Simulation summary

SevenNet-l3i5 (machine-learned potential) gives Co2Pd2Ni3 in R3m an elastic constant C$_{44}$ of 28.56 GPa, a Poisson's ratio (Voigt–Reuss–Hill average) of 0.363, a longitudinal wave speed c$_L$ in a polycrystal of 5.305 km/s, a transverse sound velocity v$_t$ of the polycrystalline aggregate of 2.459 km/s and a Θ$_D$ (elastic) of 356.6 K. r²SCAN+rVV10 gives Cs$_2$ScPaTe$_4$ in P2/m, #10 a minimum scandium–tellurium bond distance d$_{min}$ of 3.00 Å, a minimum protactinium–tellurium bond distance d$_{min}$ of 3.12 Å and a minimum cesium–tellurium bond distance d$_{min}$ of 3.69 Å. HSE gives YSc$_3$O$_6$ in Ia$\bar{3}$, #206 a calculated E$_g$ of 5.41 eV. r²SCAN+rVV10 predicts that AgF$_2$ (silver difluoride) in Pbcn, #60 has a mean on-site force constant Φ$_{ii}$ of Ag of 197 N/m and a mean on-site force constant Φ$_{ii}$ of F of 90 N/m.